First-principles data

HSE06 with spin–orbit coupling gives valence-band holes in Mg2Cd3TeS4 (I-4m2) a Seebeck coefficient at 300 K (doping 1e+18 per cm³) of 559 μV/K, a Seebeck coefficient at 300 K (doping 1e+19 per cm³) of 367 μV/K, a Seebeck coefficient at 300 K (doping 1e+20 per cm³) of 211 μV/K and a Seebeck coefficient at 300 K (doping 1e+21 per cm³) of 61 μV/K.